DFT results

## C8H4O4Sn [C2], (20-1) surface, ending in H (out of HC) over HO (out of HCO), C, C (out of HCO), C (out of HC) and C
r2SCAN+rVV10 results
shift of the outer H atoms toward the vacuum, relative to the slab midplane: -0.03 Å

## Sr2Cu2CoO2S2 [I4/mmm], (001) surface, ending in half a plane of Cu over S
r2SCAN meta-GGA results
shift of the outer Cu atoms toward the vacuum, relative to the slab midplane: -0.57 Å

## dysprosium nickel antimonide (DyNiSb₂) [P4/nmm], (100)-oriented surface, DyNiSb₂ termination above DyNiSb₂
r2SCAN meta-GGA results
shift of the outer Dy atoms toward the vacuum, relative to the slab midplane: -0.22 Å
shift of the outer Ni atoms toward the vacuum, relative to the slab midplane: -0.33 Å

## CdAlAsSe [R3m], (11-20) surface, ending in CdAlAsSe over CdAlAsSe
r2SCAN+rVV10 results
shift of the outer As atoms toward the vacuum, relative to the slab midplane: 0.13 Å
shift of the outer Al atoms toward the vacuum, relative to the slab midplane: -0.56 Å
shift of the outer Cd atoms toward the vacuum, relative to the slab midplane: -0.34 Å
shift of the outer Se atoms toward the vacuum, relative to the slab midplane: 0.34 Å

## VC₂O₆(10-4) [P2₁/c], O termination above O and O
r2SCAN+U results
shift of the outer O atoms toward the vacuum, relative to the slab midplane: -0.63 Å

## yttrium nitride (Y₄N₃) [R-3m], (01-111)-oriented surface, Y termination above N
r2SCAN+rVV10 results
shift of the outer Y atoms toward the vacuum, relative to the slab midplane: 0.02 Å

## Ti3AuH3 [Pm-3n], (100) surface, ending in half a plane of TiH over Ti2AuH2
r2SCAN meta-GGA results
shift of the outer Ti atoms toward the vacuum, relative to the slab midplane: -0.16 Å
shift of the outer H atoms toward the vacuum, relative to the slab midplane: -0.08 Å

## BaCuF4 [Cmc21], (010) surface, ending in F over F and Ba
r2SCAN meta-GGA results
shift of the outer F atoms toward the vacuum, relative to the slab midplane: -0.01 Å

## silver cobalt fluoride (Ag₆CoF₁₂) [R-3], (11-20)-oriented surface, Ag termination above F
r2SCAN meta-GGA results
shift of the outer Ag atoms toward the vacuum, relative to the slab midplane: -0.95 Å

## cerium osmium boride (CeOs₄B₄) [P4₂/n], (100)-oriented surface, half a layer of Ce termination above Os
r2SCAN meta-GGA results
shift of the outer Ce atoms toward the vacuum, relative to the slab midplane: -0.24 Å

## wurtzite GaP(21-30), GaP termination above GaP
r2SCAN meta-GGA results
shift of the outer Ga atoms toward the vacuum, relative to the slab midplane: -0.48 Å
shift of the outer P atoms toward the vacuum, relative to the slab midplane: 0.16 Å

## enargite-type Cu₃PSe₄(100), half a layer of Cu₂Se₂ termination above CuPSe₂
r2SCAN meta-GGA results
shift of the outer Se atoms toward the vacuum, relative to the slab midplane: -0.43 Å
shift of the outer Cu atoms toward the vacuum, relative to the slab midplane: -2.24 Å

## lanthanum aluminum antimonide (La₂AlSb₄) [P-4m2], (001)-oriented surface, half a layer of Al termination above Sb
r2SCAN+rVV10 results
shift of the outer Al atoms toward the vacuum, relative to the slab midplane: -0.08 Å

## GdTa3O9 [C2/m], (001) surface, ending in Gd over 2 O
r2SCAN meta-GGA results
shift of the outer Gd atoms toward the vacuum, relative to the slab midplane: -0.17 Å

## intermetallic MnAl₂(131) [Cmcm], MnAl₂ termination above MnAl₂
r2SCAN meta-GGA results
shift of the outer Al atoms toward the vacuum, relative to the slab midplane: 0.13 Å
shift of the outer Mn atoms toward the vacuum, relative to the slab midplane: -0.03 Å

## γ-Li₃PS₄(110), Li termination above S, Li and S
r2SCAN meta-GGA results
shift of the outer Li atoms toward the vacuum, relative to the slab midplane: -0.50 Å

## KAsF6 [R-3], (11-20) surface, ending in F over F and F
r2SCAN meta-GGA results
shift of the outer F atoms toward the vacuum, relative to the slab midplane: 0.03 Å

## Ba3BAsS7 [Pnma], (102) surface, ending in 2 S over Ba2S2
r2SCAN+rVV10 results
shift of the outer S atoms toward the vacuum, relative to the slab midplane: -0.23 Å

## magnesium cobalt germanide (MgCoGe) [P4/nmm], (100)-oriented surface, MgCoGe termination above MgCoGe
r2SCAN meta-GGA results
shift of the outer Mg atoms toward the vacuum, relative to the slab midplane: 0.10 Å
shift of the outer Co atoms toward the vacuum, relative to the slab midplane: -0.10 Å
shift of the outer Ge atoms toward the vacuum, relative to the slab midplane: 0.16 Å

## thorium selenide (ThSe₂) [Pnma], (001)-oriented surface, Se termination above Th
r2SCAN+rVV10 results
shift of the outer Se atoms toward the vacuum, relative to the slab midplane: 0.18 Å

## Dy2MgGe2 [P4/mbm], (100) surface, ending in half a plane of Mg over Ge
r2SCAN meta-GGA results
shift of the outer Mg atoms toward the vacuum, relative to the slab midplane: -0.09 Å

## NiAs-type SnIr(10-11) [P6₃/mmc], half a layer of Ir termination above Sn
r2SCAN meta-GGA results
shift of the outer Ir atoms toward the vacuum, relative to the slab midplane: -0.20 Å

## Hg₄TeSe₂S(110) [I-42m], half a layer of Se termination above Hg
r2SCAN+rVV10 results
shift of the outer Se atoms toward the vacuum, relative to the slab midplane: 0.30 Å

## Hf4AlSi4 [C2/m], (010) surface, ending in Hf4AlSi4 over Hf4AlSi4
r2SCAN meta-GGA results
shift of the outer Hf atoms toward the vacuum, relative to the slab midplane: -0.12 Å
shift of the outer Al atoms toward the vacuum, relative to the slab midplane: 0.27 Å
shift of the outer Si atoms toward the vacuum, relative to the slab midplane: 0.12 Å